First-principles data

Na8SnSb4 in Fd-3m was studied in r²SCAN+rVV10, where its dE_g/dP equals -9.7 meV/GPa, its calculated derivative of the band gap with respect to ln V equals 0.21 eV, its calculated volume deformation potential of the minimum direct band gap equals 0.31 eV and its bulk modulus of elasticity equals 21.6 GPa.

strontium zinc rhodium oxide (Sr2ZnRhO6) in #87 was studied in r²SCAN, where its dE_g/dP equals -5.4 meV/GPa, its calculated derivative of the band gap with respect to ln V equals 0.80 eV, its calculated volume deformation potential of the minimum direct band gap equals -0.73 eV, its d ln M/d ln V equals 0.13 and its bulk modulus of elasticity equals 146 GPa.